First-principles data

Compound & Symmetry & System & Theory & Remark & Result \\
\hline
bcc Na(100) on a cubic GaN(110) substrate & - & - & r2SCAN+rVV10 & this method failed a lab check: work of separation & work of separation (WoS) 0.866 J/m² \\
bcc K(110) on rhombohedral CuInO$_2$(01$\bar{1}$2) & - & - & r2SCAN+rVV10 with HSE06 band edges & this method failed a lab check: a barrier's change between two metals on one substrate & n-SBH 0.13 eV; p-SBH 1.56 eV \\
TlGeVBr$_6$ & P312, #149 & - & r2SCAN+U+rVV10 & - & effective density of states in the valence band at room temperature 9.8e+19 cm⁻³; spacing between the uppermost valence band and the next one of like spin 0.43 eV; ΔE to VB top of opposite spin 0.22 eV \\
AlSb$_{1-x}$As$_x$ (x = 0.891) & F$\bar{4}$3m, #216 & substitutionally disordered alloy & r2SCAN+rVV10 & - & ΔE$_{mix}$ 11.7 meV atom⁻¹; Ω (regular solution model) 0.241 eV per shared site; density 3.80 g/cc; excess volume over the linear Vegard interpolation between end members -0.1 % \\
C$_9$H$_{10}$NO$_9$Sm & P$\bar{1}$, #2 & - & r2SCAN+rVV10 & - & single-crystal elastic constant C24 -0.6 GPa; single-crystal elastic constant C25 2.7 GPa; single-crystal elastic constant C26 1.4 GPa; single-crystal elastic constant C34 -2.6 GPa; single-crystal elastic constant C35 18.1 GPa; single-crystal elastic constant C36 -1.3 GPa \\
WNi3Zn2 & P4/mmm & (110) surface, 3.8 Å film & DFT-PBEsol & - & work function Φ 4.52 eV \\
LiBeAs & P6$_3$/mmc, #194 & - & DFT-PBEsol & - & frequency of the lowest Γ-point optical mode (negative values denote imaginary frequencies) 77.58 cm-1; mean clamped-ion dielectric constant 11.78; average κ$_L$ at room temperature 4.684 W/m·K; in-plane (⊥ c) lattice thermal conductivity at room temperature 6.250 W/m·K; κ$_l$,avg (300 K, no isotope scattering) 4.696 W/m·K; orientationally averaged refractive index in the long-wavelength limit 3.432 \\
ScRuAuZn & Pmmm, #47 & - & DFT-r2SCAN & - & single-crystal elastic constant C11 198 GPa; single-crystal elastic constant C12 137 GPa; single-crystal elastic constant C13 131 GPa; single-crystal elastic constant C22 208 GPa; single-crystal elastic constant C23 107 GPa; single-crystal elastic constant C33 227 GPa \\